HfNi$_{9}$Si$_{2}$ in P4/mmm | r²SCAN | calculated band gap with spin-orbit coupling: 0.00 eV
V$_{3}$Mn$_{2}$Al in P4/mmm | PET-OMat-S (machine-learned potential) (remark: without LO-TO splitting) | top optical phonon: 342 cm⁻¹
Mg$_{2}$RhAu$_{3}$ in Pm | r²SCAN | unscreened plasma energy of free electrons: 5.11 eV | least unscreened plasma energy over polarisations: 4.94 eV | plasmonic quality −ε1/ε2 at 633 nm: 0.31 | sunlight absorbed by an opaque piece: 35 % | daylight through a 10 nm film: 24 % | width of hyperbolic range: 0.00 eV
Ba$_{2}$CaMg in Imm2 | r²SCAN | magnetisation: 0.034 T | spin polarisation at Fermi level: 17 %
BaCa$_{2}$ in Immm | r²SCAN | plasma frequency: 2.01 eV | rms Fermi velocity: 2.86 ×10⁵ m/s | resistivity times mean free path: 36.7 ×10⁻¹⁶ Ω m² | lowest plasma frequency: 1.95 eV | highest plasma frequency: 2.14 eV | resistivity times mean free path along best axis: 32.8 ×10⁻¹⁶ Ω m²
NiIrCuGa in F$\bar{4}$3m | r²SCAN | colour CIELAB (L*): 78 | colour CIELAB (a*): 4 | colour CIELAB (b*): 0.00 | colour CIELAB (C*): 4
Ru$_{2}$Rh$_{3}$ in C2/m | r²SCAN | elastic constant (C46): 1.0 GPa
Mn$_{6}$FeIr in P4/mmm | r²SCAN | wavelength (dip in reflectance): 430 nm | reflectance (dip in reflectance): 54 %
HfGeCl$_{6}$ in P$\bar{3}$1c | r2SCAN+rVV10 | calculated least direct gap with spin-orbit coupling: 3.49 eV
Zn$_{3}$Al$_{2}$Cr$_{12}$Se$_{24}$ in I$\bar{4}$m2 | r²SCAN | field gradient Vzz (Al): -0.77 ×10²¹ V/m² | field gradient's asymmetry (Al): 0.85 | quadrupole coupling size (Al): 2.72 MHz | highest NQR line (Al): 0.738 MHz
CaNi$_{3}$Se$_{4}$ in Pmma | r²SCAN | volume: 19 Å³ per atom
CrF$_{2}$ in P2$_{1}$/c | BEEF-vdW, with its ensemble's spread | energy of formation: -2.5 eV per atom [experimental value: formation enthalpy = -762 kJ/mol, or -2.63 eV/atom (298 K)]
U$_{2}$NpHfN$_{4}$ in P2/m | HSE06 | calculated band gap: 0.0 eV
Pt$_{5}$AlP in P4/mmm, (1 0 0) slab, half a layer of Pt$_{2}$Al termination above Pt$_{3}$P | r²SCAN | work function: 5.0 eV
amorphous Hf62La22Si16 oxynitride with 19% N | r²SCAN (remark: a learned potential made the glass) | static dielectric constant: 20.260
AlCrSbO6 in P-421m | r²SCAN | density: 5.50 g/cm³ | energy above competing phases: 29 meV/atom | cohesive energy: 5.20 eV/atom